## LaN (I-43m)
r2SCAN+D4 results
volume of the unit cell (Z = 8): 451.7 Å³
volume per atom: 28.23 Å³

## Al2GeSe (I-42d)
r²SCAN results
volume of the unit cell: 378.4 Å³
number of atoms in the cell: 16

## Ba3NiAu (C2/m)
r2SCAN+rVV10 results
volume of the unit cell (20 atoms): 786.6 Å³

## Bi2MgTe4 (R-3m)
r2SCAN+rVV10 results
volume of the unit cell (hexagonal axes, 21 atoms): 686.3 Å³

## Hf3N4 (I-43d)
GGA-PBE results
volume of the unit cell (Z = 4): 435.8 Å³
volume per atom: 15.56 Å³

## Al3B4N6As (R3m)
PET-MAD-S 1.6 (machine-learned potential) results
volume of the unit cell (hexagonal axes, Z = 3): 375.1 Å³

## Ca5LaTe6 (C2/m)
r2SCAN+rVV10 results
volume of the unit cell: 771.4 Å³
number of atoms in the cell: 24

## MgZr3Pt2 (P4/mmm)
GGA-PBEsol results
volume of the unit cell (Z = 1): 113.4 Å³

## YGa (Cmcm)
DFT-LDA results
volume of the unit cell: 178.8 Å³
number of atoms in the cell: 8
volume per atom: 22.35 Å³

## Rb2NaRhI4Br2 (C2/m)
PET-OMat-S (machine-learned potential) results
volume of the unit cell: 833.6 Å³
number of formula units Z: 2

## B7N3P3As (Imm2)
GFN1-xTB (tight binding) results
volume of the unit cell: 263.2 Å³
number of atoms in the cell: 28
volume per atom: 9.401 Å³

## Cs10CrAs14O4I2 (P1)
r2SCAN+rVV10 results
volume of the unit cell: 1113 Å³
number of atoms in the cell: 31

## Cd5SSe3Te (R3m)
r²SCAN results
volume of the unit cell (hexagonal axes): 879.5 Å³
number of formula units Z: 3
volume per atom: 29.32 Å³

## Ba2Ga2TaNbO10 (P-1)
MACE-MPA-0 (machine-learned potential) results
volume of the unit cell: 241.0 Å³
number of atoms in the cell: 16

## LiSr2SiB3O9 (P6_3/m)
r²SCAN results
volume of the unit cell: 300.8 Å³
number of atoms in the cell: 32

## LiCaP (Pnma)
r2SCAN+rVV10 results
volume of the unit cell: 225.7 Å³
number of formula units Z: 4